Simulation summary

GaAl2As3 (P3m1); DFT (PBEsol); wavenumber of the lowest-lying optical phonon at the Brillouin zone centre (negative if imaginary): 59.69 cm⁻¹; average lattice thermal conductivity at 300 K: 38.37 W m⁻¹ K⁻¹; lattice thermal conductivity perpendicular to the c axis at 300 K: 41.35 W m⁻¹ K⁻¹; lattice contribution to the c-axis thermal conductivity at 300 K: 32.41 W m⁻¹ K⁻¹; lattice thermal conductivity (κxx + κyy + κzz)/3 at 300 K with one isotope per element: 38.72 W m⁻¹ K⁻¹
HfZrCAs (P3m1); DFT (PBEsol); wavenumber of the lowest-lying optical phonon at the Brillouin zone centre (negative if imaginary): 146.9 cm⁻¹
MoVC2 (R-3m); DFT (PBEsol); wavenumber of the lowest-lying optical phonon at the Brillouin zone centre (negative if imaginary): 104.2 cm⁻¹
Heusler ScPd2Al (Fm-3m), with the lattice vectors of ScPd2Ga; DFT (PBEsol); wavenumber of the lowest-lying optical phonon at the Brillouin zone centre (negative if imaginary): 102.9 cm⁻¹
sodium bismuth titanate (P4/mmm); SevenNet-l3i5 (machine-learned potential); wavenumber of the lowest-lying optical phonon at the Brillouin zone centre (negative if imaginary): -179.3 cm⁻¹
dicalcium nitride (R-3m), -1.5% (0001) biaxial strain; revPBE; wavenumber of the lowest-lying optical phonon at the Brillouin zone centre (negative if imaginary): 169.8 cm⁻¹
YCuAs2 (P4/nmm); PET-OMAD-S (machine-learned potential); wavenumber of the lowest-lying optical phonon at the Brillouin zone centre (negative if imaginary): 47.86 cm⁻¹
NiAgCu2 (I4/mmm); MACE-MPA-0 (machine-learned potential); wavenumber of the lowest-lying optical phonon at the Brillouin zone centre (negative if imaginary): 123.6 cm⁻¹
W2MoO9 (Cmmm); PET-OMat-S (machine-learned potential); wavenumber of the lowest-lying optical phonon at the Brillouin zone centre (negative if imaginary): -326.0 cm⁻¹
NbTa3 (P4/mmm); r2SCAN meta-GGA; wavenumber of the lowest-lying optical phonon at the Brillouin zone centre (negative if imaginary): 97.80 cm⁻¹
Ga2AlP2As (P3m1); PET-OMat-S (machine-learned potential); wavenumber of the lowest-lying optical phonon at the Brillouin zone centre (negative if imaginary): 67.20 cm⁻¹
AuCuIn (F-43m); PET-MAD-S 1.6 (machine-learned potential); wavenumber of the lowest-lying optical phonon at the Brillouin zone centre (negative if imaginary): 105.6 cm⁻¹